Computed values

r2SCAN+rVV10 predicts that rhombohedral Cs2K2HgAs2 (R-3m, rhombohedral) has a nearest-neighbour Hg–As distance of 2.48 Å, a nearest-neighbour K–As distance of 3.52 Å and a nearest-neighbour Cs–As distance of 3.64 Å. r2SCAN meta-GGA predicts that rhombohedral Sc4RhIr2Ga (R-3m, rhombohedral) has a DOS at the Fermi level (SOC included) of 0.37 per eV per atom. r2SCAN meta-GGA gives La2MgAg4In3 (P-4m2) a shear modulus of elasticity of 13.9 GPa, a Young's modulus of 39.0 GPa, a Poisson ratio (ν) of 0.40, a ρ of 7.33 g/cm3 and a hydrostatic bulk modulus of 66.2 GPa. r2SCAN meta-GGA gives cubic Ti4C3N (Pm-3m, cubic) a superconducting Tc (mu* = 0.10) of 0.98 K and a superconducting Tc (mu* = 0.16) of 0.00 K. r2SCAN+rVV10 gives monoclinic (H3O)2HfF6 (C2/c, monoclinic) an average atomic basin volume of hafnium from Bader analysis of 9.1 Å3, an average atomic basin volume of oxygen from Bader analysis of 17.0 Å3, an average atomic basin volume of hydrogen from Bader analysis of 1.2 Å3 and an average atomic basin volume of fluorine from Bader analysis of 13.9 Å3. r2SCAN meta-GGA predicts that tetragonal CdSiN2 (I-42d, tetragonal) (at 20 GPa) has an atomic volume of 10.8 Å^3/atom. r2SCAN meta-GGA predicts that monoclinic MgGa2TeS6 (C2/c, monoclinic) has an energy above the hull (EAH) of 72 meV atom⁻¹, a cohesive energy Ec of 3.43 eV/atom, a ρ of 3.69 g/cm3 and a formation energy per atom including spin-orbit coupling of -0.683 eV/atom. r2SCAN+U predicts that trigonal TlCr3O8 (P-3, trigonal) has an electron DOS mass mde of 5.9 m₀, an effective conduction band density of states (300 K) of 3.6e+20 cm^-3, a separation between the lowest conduction band and the next one of the same spin of 0.00 eV, an energy of the opposite-spin conduction band minimum above the CBM of 0.03 eV, an effective mass (holes) of 3.8 m₀ and a hole density-of-states effective mass of 5.7 m₀. r2SCAN meta-GGA gives hexagonal TiPtIn (P-62m, hexagonal) a titanium 3d density of states at the Fermi energy per eV per titanium atom of 0.36, a platinum 5d density of states at the Fermi energy per eV per platinum atom of 0.14, an indium 5s density of states at the Fermi energy per eV per indium atom of 0.007 and an indium 5p density of states at the Fermi energy per eV per indium atom of 0.054. r2SCAN+rVV10 gives amorphous Si71P29 oxide (remark: a learned potential made the glass; this method failed its lab check; its conductivities tend to be low) an Allen–Feldman κ at 600 K of 0.959 W/(m K). r2SCAN meta-GGA predicts that germanium-antimony-selenium-sulfur glass (23 at.% Ge, 29 at.% Sb, 24 at.% Se and 24 at.% S) (remark: a learned potential made the glass) has a static relative permittivity εr of 18.1. r2SCAN meta-GGA gives triclinic Yb3AgO6 (P-1, triclinic) a net magnetization of 0.00 μ_B/atom. r2SCAN+rVV10 gives rhombohedral RbK2PuI6 (R3, rhombohedral) an energy above the hull (EAH) of 55 meV atom⁻¹, a cohesive energy Ec of 3.07 eV/atom, a ρ of 4.01 g/cm3 and a formation energy per atom including spin-orbit coupling of -1.537 eV/atom. r2SCAN meta-GGA predicts that orthorhombic ZrRuAl (Pnma, orthorhombic) has a volume-specific absorption cross-section σ_abs/V of a small sphere in H₂O (400–700 nm) of 12 μm²/μm³ and a volume-specific absorption cross-section σ_abs/V of a small sphere in H₂O (700–1350 nm) of 4.2 μm²/μm³. r2SCAN+rVV10 gives monoclinic CdGa2Se2S2 (C2, monoclinic) a hole mass along an axis tilted 5° from [10−1] of 0.60 m₀, a b-axis hole mass mh,b of 0.96 m₀ and a hole mass along an axis tilted 21° from [101] of 1.4 m₀. r2SCAN with HSE06 band edges gives Mo3P deposited on AlSb (110) (remark: this method failed its lab check) a Schottky barrier to the conduction band of 0.94 eV and a Schottky barrier to the valence band of 0.63 eV.